crystal & symmetry & case & method & result \\
\hline
C$_{4}$Hf$_{2}$ScV & P2/m, no. 10 & -3% biaxial strain in the (010) plane & mBEEF & density of electronic states g(E) within roughly 0.2 eV on either side of the Fermi level 0.171 states/eV per atom \\
MoNbSi(001) surface & Pnma, no. 62 & 16.1 Å film & HSE06 & density of electronic states g(E) within roughly 0.2 eV on either side of the Fermi level 0.592 states/eV per atom \\
VTe$_{2}$ (vanadium ditelluride) & P$\bar{3}$m1, no. 164 & - & LDA & density of electronic states g(E) within roughly 0.2 eV on either side of the Fermi level 0.845 states/eV per atom; mean Fermi speed 3.035 10⁵ m/s; highest spin moment of any atom 0.000 μ_B; spin polarization near E$_{F}$ 34.51 % \\
C$_{5}$HfNb$_{2}$Si$_{2}$ & R3m, no. 160 & -4.5% biaxial strain in the (0001) plane & HSE06 & density of electronic states g(E) within roughly 0.2 eV on either side of the Fermi level 0.277 states/eV per atom \\
β-gold monoselenide & - & +0.5% uniaxial strain along [001] & r2SCAN-L & density of electronic states g(E) within roughly 0.2 eV on either side of the Fermi level 0.060 states/eV per atom \\
ScPd8 & I4/mmm & - & SCAN & density of electronic states g(E) within roughly 0.2 eV on either side of the Fermi level 1.029 states/eV per atom \\
PtSc$_{6}$Te$_{2}$(10$\bar{1}$0) surface & P$\bar{6}$2m, no. 189 & 13.4 Å film & r2SCAN+SOC & density of electronic states g(E) within roughly 0.2 eV on either side of the Fermi level 1.040 states/eV per atom \\
HfN$_{4}$TiV$_{2}$ & Pmm2, no. 25 & -1.6% uniaxial strain along [001] & TPSS & density of electronic states g(E) within roughly 0.2 eV on either side of the Fermi level 0.609 states/eV per atom \\
SiW & P2$_{1}$3, no. 198 & - & TM & density of electronic states g(E) within roughly 0.2 eV on either side of the Fermi level 0.572 states/eV per atom \\
Ti2Ni3 & Cmcm & - & r2SCAN+rVV10 & density of electronic states g(E) within roughly 0.2 eV on either side of the Fermi level 0.659 states/eV per atom \\
NiSi$_{2}$Y$_{2}$(001) surface & C2/m, no. 12 & 8.8 Å film & HSE06 & density of electronic states g(E) within roughly 0.2 eV on either side of the Fermi level 0.247 states/eV per atom \\
BaPtSn$_{3}$ & I4mm, no. 107 & - & OFR2 & density of electronic states g(E) within roughly 0.2 eV on either side of the Fermi level 0.342 states/eV per atom \\